Formula, Space group, System, Functional, Remark, Result
Ba4Ag3Te, Pm, -, r2SCAN, -, shear modulus 10.2 GPa; Young's modulus 26.8 GPa; Poisson ratio 0.31; density 5.52 g/cm³; hydrostatic bulk modulus 23.4 GPa; universal anisotropy index 0.78
SrAg2In3, C2/m, -, r2SCAN, -, states at the Fermi level 0.33 per eV per atom
Ba3CaPt, Pm-3m, -, r2SCAN, -, unscreened plasma energy of free electrons 2.62 eV; lowest plasmon 2.63 eV; width of clear window above plasmon 0.00 eV; plasmonic quality −ε1/ε2 at 633 nm 1.0; sunlight absorbed by an opaque piece 45 %; daylight through a 10 nm film 63 %
Li7NbO6, R3, electron carriers, r2SCAN + spin-orbit coupling, "The electrons are so heavy that they may hop rather than move in bands, which the calculation assumes", highest power factor over relaxation time (300 K) 18 ×10¹⁰ W/(m K² s); highest power factor over relaxation time (600 K) 22 ×10¹⁰ W/(m K² s); highest power factor over relaxation time (900 K) 21 ×10¹⁰ W/(m K² s)
Rb2KTbF6, P21/c, -, HSE06, 4f levels left out, theoretical band gap 8.59 eV
V2FeNi3, P4/mmm, -, LDA, -, density of states within about 0.2 eV of the Fermi level 0.878 states/eV per atom; spin polarisation near the Fermi level -0.44 %; largest spin moment on one atom 2.300 μB
ScIn2AlN4, Amm2, -, r2SCAN, -, volume 13.9 Å³ per atom
MgHfZr2N4, P2/m, -, r2SCAN, -, unscreened plasma energy of free electrons 5.78 eV; least unscreened plasma energy over polarisations 5.18 eV; lowest plasmon 2.43 eV; width of clear window above plasmon 0.58 eV; plasmonic quality −ε1/ε2 at 633 nm 0.90; sunlight absorbed by an opaque piece 39 %